{"formula": "Sr5Ga6O14", "sg": "P2_1/c", "case": "Si replacing Ga (SiGa)", "xc": "a hydrogen-like model (on r²SCAN's band mass)", "remark": "a hydrogen-like estimate", "depth of the donor charge transition level from the CBM [eV]": 0.04, "depth ΔE of the deepest defect level from the closer of Ec and Ev [eV]": 0.04}
{"formula": "MgBeSi2P4", "sg": "I-4", "case": "C replacing P (CP)", "xc": "r²SCAN, against HSE06's band edges", "depth of the donor charge transition level from the CBM [eV]": 1.81, "EA − EV [eV]": 0.34, "depth ΔE of the deepest defect level from the closer of Ec and Ev [eV]": 0.34}
{"formula": "trigermanium tetranitride", "sg": "P31c", "case": "Cu replacing Ge (CuGe)", "xc": "r²SCAN, against HSE06's band edges", "depth of the donor charge transition level from the CBM [eV]": 3.23, "EA − EV [eV]": 1.38, "depth ΔE of the deepest defect level from the closer of Ec and Ev [eV]": 1.45}
{"formula": "cubic strontium metagermanate", "case": "vacancy on the O sublattice (VO)", "xc": "a hydrogen-like model (on r²SCAN's band mass)", "remark": "a hydrogen-like estimate", "depth of the donor charge transition level from the CBM [eV]": 0.01, "depth ΔE of the deepest defect level from the closer of Ec and Ev [eV]": 0.02}
{"formula": "keatite (silicon(IV) oxide)", "sg": "P4_32_12", "case": "N replacing O (NO)", "xc": "r²SCAN, against HSE06's band edges", "depth of the donor charge transition level from the CBM [eV]": 6.17, "depth ΔE of the deepest defect level from the closer of Ec and Ev [eV]": 3.66, "EA − EV [eV]": 3.66, "classical carrier capture barrier ΔEb [eV]": 0.92, "photon energy at the acceptor emission maximum [eV]": 2.37}
{"formula": "Cu2ZnSiTe4", "sg": "Pmn2_1", "case": "H in an interstitial position (H_i)", "xc": "r²SCAN, against HSE06's band edges", "depth of the donor charge transition level from the CBM [eV]": 0.94, "EA − EV [eV]": 0.23, "depth ΔE of the deepest defect level from the closer of Ec and Ev [eV]": 0.23, "formation energy of H_i⁺ at the VBM [eV]": 1.54}
{"formula": "CuAu-I ordered InGaAs2", "sg": "P-4m2", "case": "Cr on Ga's site", "xc": "r²SCAN+rVV10, against HSE06's band edges", "depth of the donor charge transition level from the CBM [eV]": 0.65, "EA − EV [eV]": 0.62, "depth ΔE of the deepest defect level from the closer of Ec and Ev [eV]": 0.08}